Calculated properties

## Hf-Pd-Au compound HfPd$_6$Au (P4/mmm)
r²SCAN results
real permittivity ε′ at 633 nm: 7.9
imaginary part of the dielectric function at 633 nm: 22

## KNa$_2$GaO$_3$ (potassium sodium gallium oxide) (Pnma)
r²SCAN results
total (electronic + ionic) dielectric constant: 13.2

## Cr$_2$AlGe$_3$ (chromium aluminum germanide) (C2), (130) face
r²SCAN results
E$_{surf}$: 0.86 J m-2

## InAl3As4 (I-42m), (102) surface
r2SCAN+rVV10 results
surface ionization potential (IP): 5.54 eV

## c-BAs, vacant B site
r2SCAN with HSE06 band edges results
remark: further charges may be stable
number of unpaired electrons per defect of charge 0: 1
number of unpaired electrons per defect of charge -1: 0.00
number of unpaired electrons per defect of charge -2: 1

## SrZnGaGe$_2$ (strontium zinc gallium germanide) (I-4m2)
PBEsol results
compression modulus: 58 GPa

## Hf$_7$ZrO$_{16}$ (hafnium zirconium oxide) (P1)
r²SCAN results
remark: signs depend on the cell's orientation
31 component of the linear electro-optic tensor r: -4.87 pm/V
32 component of the linear electro-optic tensor r: 4.77 pm/V
61 component of the linear electro-optic tensor r: -3.16 pm/V
62 component of the linear electro-optic tensor r: 3.09 pm/V
12 component of the linear electro-optic tensor r: -2.44 pm/V
21 component of the linear electro-optic tensor r: 2.19 pm/V

## MnCrNbTe4 (Cm)
HSE06 results
theoretical smallest direct gap: 0.12 eV

## Br₅Rb₂U (Pnma)
r2SCAN+U results
formation energy per atom: -1.96 eV/atom

## pyrochlore Hf$_2$Lu$_2$O$_7$ (Fd-3m)
r2SCAN+rVV10 results
formation energy per atom: -3.82 eV/atom

## GaP (gallium phosphide), Te substituting for P neighboring a vacant P site
HSE06 results
remark: Te_P–v_P can rearrange into a lower defect; v_P can rearrange into a lower defect
E$_{bind}$ (positive = bound) for p-type limit, E$_F$ = E$_v$: -0.21 eV
E$_{bind}$ (positive = bound) for E$_F$ = E$_v$ + E$_g$/2: 0.77 eV
E$_{bind}$ (positive = bound) for neutral defects: 2.08 eV

## In$_2$CdGeAs$_4$ (I-42m), electron carriers
HSE06 + spin-orbit coupling results
Seebeck coefficient (1e+18 cm⁻³ doping, 900 K): -212 μV K⁻¹
Seebeck coefficient (1e+19 cm⁻³ doping, 900 K): -103 μV K⁻¹